DFT results

B20-type MnGe was studied in r2SCAN, where its total magnetic moment equals 0.00 μB/formula unit.
BaHfAs2 (R-3m) was studied in r2SCAN+rVV10, where its total magnetic moment equals 0.00 μB/formula unit.
Ni2Cu (P2/m) was studied in PBEsol (remark: another spin order may be lower), where its total magnetic moment equals 0.82 μB/formula unit.
GdPdBi (F-43m) was studied in SCAN+rVV10 (remark: other calculations of this phase find no net moment), where its total magnetic moment equals 7.01 μB/formula unit.
CoPdPt3Ni4 (Fmm2) was studied in r2SCAN (remark: another spin order may be lower), where its total magnetic moment equals 6.78 μB/formula unit.
Within r2SCAN+rVV10, Ba6N3Br2Cl (P-3m1) is found to have a total magnetic moment of 0.00 μB/formula unit.
NiPtS2 (I4122) was studied in r2SCAN, where its total magnetic moment equals 0.00 μB/formula unit.
Within r2SCAN+U, Ba3CuFe2O9 (C2/m) is found to have a total magnetic moment of 7.92 μB/formula unit.
FePtMn3Ni3 (Pm) was studied in PBEsol (remark: doubtful: the cells may differ in a second way, such as a distortion that only some of them made, so their differences needn't come from the stated change; another spin order may be lower), where its total magnetic moment equals 12.73 μB/formula unit.
chalcopyrite AgGaTe2 was studied in PBEsol, where its total magnetic moment equals 0.00 μB/formula unit.
TlCrVI6 (P312) was studied in LDA (remark: another spin order may be lower), where its total magnetic moment equals 6.00 μB/formula unit.
Fr2MnTe2S6 (P-3c1) was studied in r2SCAN+rVV10, where its total magnetic moment equals 0.00 μB/formula unit.